Task: estimate the r2SCAN result for tetragonal InTiHf₂B in P4/mmm, tetragonal.
Answer: mean Bader basin volume (Hf) 16.2 Å³, mean Bader basin volume (Ti) 12.2 Å³, mean Bader basin volume (In) 30.3 Å³ and mean Bader basin volume (B) 16.6 Å³